Calculated properties

DFT (PBE) predicts that N1 Ta1 (P63/mmc, no. 194) has a cell volume V (4 atoms) of 42.96 Å³. PET-MAD-S 1.6 (machine-learned potential) predicts that Ti5W3 (Cmmm) has a cell volume V of 260.4 Å³ and a number of formula units Z of 2. BEEF-vdW predicts that Cu2 In1 Ta2 (I4/mmm, no. 139) has a cell volume V (Z = 2) of 173.7 Å³. MACE-MPA-0 (machine-learned potential) gives Ca3 Cu1 N2 S1 (P4/mmm, no. 123) a cell volume V of 125.4 Å³ and a number of formula units Z of 1. DFT (PBE) predicts that Ta2 Ti1 (P-3m1, no. 164) has a cell volume V (3 atoms) of 53.79 Å³. SOGGA predicts that Cd2 O4 Si1 (P-3m1, no. 164) has a cell volume V of 183.9 Å³, a number of formula units Z of 2 and a volume per atom of 13.14 Å³. PET-OMat-S (machine-learned potential) gives CrMo2CN2 (P-6m2) a cell volume V of 58.12 Å³, a number of atoms in the cell of 6 and a volume per atom of 9.686 Å³. PBE+D3(BJ) predicts that zinc blende InAs has a cell volume V of 227.1 Å³ and a number of atoms in the cell of 8. OFR2 predicts that C2 Ta1 Zr3 (C2/m, no. 12) has a cell volume V of 385.6 Å³ and a number of atoms in the cell of 24. DFT (PBE) predicts that As1 Ga1 In1 Sb1 (Cm, no. 8) has a cell volume V (24 atoms) of 715.5 Å³. r2SCAN meta-GGA gives Ga3 Re1 (Cmcm, no. 63) a cell volume V of 257.6 Å³ and a number of formula units Z of 4. DFT (PBEsol) gives Ba1 Rh2 Si2 (I4/mmm, no. 139) a cell volume V (Z = 2) of 197.0 Å³. PBE+D3(BJ) gives Bi4 Ge1 Sn1 Te8 (Cm, no. 8) a cell volume V (28 atoms) of 904.7 Å³ and a volume per atom of 32.31 Å³. optPBE-vdW predicts that Ca1 Ga6 (P4/mmm, no. 123) has a cell volume V (7 atoms) of 147.2 Å³ and a volume per atom of 21.03 Å³. PET-OMAD-S (machine-learned potential) predicts that chalcopyrite CuGaSe2 has a cell volume V (16 atoms) of 343.7 Å³ and a volume per atom of 21.48 Å³. r2SCAN meta-GGA gives Mg1 O4 Te1 (Cmmm, no. 65) a cell volume V (Z = 2) of 133.3 Å³.